First-principles data

| Crystal | Symmetry | Functional | Result |
|---|---|---|---|
| hexagonal Sc3PdAl3Ge2 | P-62m | r2SCAN | shear modulus 70.5 GPa; Young's modulus 174 GPa; Poisson ratio 0.23; density 4.94 g/cm³; hydrostatic bulk modulus 109 GPa; universal anisotropy index 0.27 |
| triclinic Tl2Ba5Mn5(SO4)12 | P1 | r²SCAN+U | shear modulus 26 GPa; Young's modulus 62 GPa |
| Y3Pd4Ge4 | Immm | r2SCAN | shear modulus 64.9 GPa; Young's modulus 165 GPa; Poisson ratio 0.27; density 7.95 g/cm³; hydrostatic bulk modulus 121 GPa; universal anisotropy index 0.05 |
| tetragonal SrCa12Bi4Se2Br10 | I4/mmm | r2SCAN | shear modulus 20 GPa; Young's modulus 49 GPa |
| triclinic ZnIn3AsTe4 | P1 | r²SCAN+rVV10 | shear modulus 19.3 GPa; Young's modulus 48.9 GPa; Poisson ratio 0.27; density 5.70 g/cm³; hydrostatic bulk modulus 35.0 GPa; universal anisotropy index 0.85 |
| monoclinic Ba2VO4 | P21/c | r2SCAN | shear modulus 33 GPa; Young's modulus 85 GPa |
| hexagonal Zr3Rh2In3 | P-62m | r2SCAN | shear modulus 59.7 GPa; Young's modulus 155 GPa; Poisson ratio 0.30; density 8.54 g/cm³; hydrostatic bulk modulus 127 GPa; universal anisotropy index 0.09 |
| tetragonal La5Co2Ag | I4/mcm | r2SCAN | shear modulus 5.5 GPa; Young's modulus 15.8 GPa; Poisson ratio 0.43; density 6.95 g/cm³; hydrostatic bulk modulus 37.1 GPa; universal anisotropy index 7.4 |